formula  symmetry  case  method  smallest eigenvalue of the plasma frequency tensor [eV]  intermediate principal plasma energy normalized to the largest  spectral width of the transparent region above the lowest plasmon frequency [eV]  reflectivity R(λ = 633 nm) [%]  quasi-static Q_LSPR (−ε1/ε2) at 633 nm  color coordinate L*
orthorhombic LiSrPo₃  Cmcm  wavelength: 633, thickness: 10  PBEsol  0.09  1  0.00  65  0.00  71